Calculated properties

- ZrGeSb [P4/nmm]: DFT (r2SCAN) V/N 21.2 Å3/atom
- (10-1) C5H6O6U surface [P21/c], terminated by half a layer of O over H (out of HCO2), O (out of UH2C3O2), half a layer of H, UH2C3O (out of UH2C3O2), CO, CO2 (out of HCO2), H, half a layer of O and H, from the bulk band edges: hybrid DFT (HSE06) valence band maximum below the vacuum level 8.68 eV